DFT results

r²SCAN gives Tl2SnS2 (space group Fddd) a cell volume (Z = 16) of 2407 Å³.
SevenNet-l3i5 (machine-learned potential) predicts that Hg3Zn2S3Se2 (space group R3m) has a cell volume (hexagonal axes) of 770.0 Å³, a number of atoms in the cell of 30 and a volume per atom of 25.67 Å³.
HSE gives HgSO4 (space group Pmn21) a cell volume (Z = 2) of 157.9 Å³ and a volume per atom of 13.16 Å³.
PBE+D3(BJ) gives zinc blende AlSb a cell volume of 234.0 Å³ and a number of formula units Z of 4.
SOGGA predicts that BSi2As (space group I-42d) has a cell volume (16 atoms) of 256.2 Å³.
rSCAN predicts that Ti2VC2Si (space group P63mc) has a cell volume (Z = 2) of 136.8 Å³ and a volume per atom of 11.40 Å³.
r²SCAN gives CrPt6Sn (space group P4/mmm) a cell volume of 125.5 Å³ and a number of atoms in the cell of 8.
GGA-PBEsol predicts that tetragonal PbTiO3 (space group P4mm) has a cell volume of 62.93 Å³, a number of atoms in the cell of 5 and a volume per atom of 12.59 Å³.